{"formula": "SnGe", "sg": "F-43m", "xc": "PET-OMAD-S (machine-learned potential)", "unit cell volume [Å³]": 228.2, "number of formula units Z": 4, "volume per atom [Å³]": 28.52}
{"formula": "Al2In4P5Sb", "sg": "Pm", "xc": "PBE+D3", "unit cell volume [Å³]": 305.2, "number of formula units Z": 1}
{"formula": "Mn2Fe3", "sg": "C2/m", "xc": "PBEsol", "cell volume V [Å³]": 107.1, "number of formula units Z": 2}
{"formula": "GaZn2Rh5B2", "sg": "P4/mbm", "xc": "r²SCAN", "volume of the conventional unit cell (20 atoms) [Å³]": 246.6}
{"formula": "Ca4SnP", "sg": "P4/mmm", "xc": "PET-OMat-S (machine-learned potential)", "unit cell volume (6 atoms) [Å³]": 187.1, "volume per atom [Å³]": 31.18}
{"formula": "TaAu2AgSe4", "sg": "P-42m", "xc": "r2SCAN+rVV10", "volume of the unit cell [Å³]": 222.4, "number of atoms in the cell": 8}
{"formula": "Bi2CuK4Rb", "sg": "R-3m", "xc": "PBEsol", "unit cell volume (hexagonal axes) [Å³]": 894.0, "number of atoms in the cell": 24, "volume per atom [Å³]": 37.25}
{"formula": "BaSr2ZrAl2O9", "sg": "P-3m1", "xc": "PBEsol", "unit cell volume [Å³]": 182.3, "number of formula units Z": 1}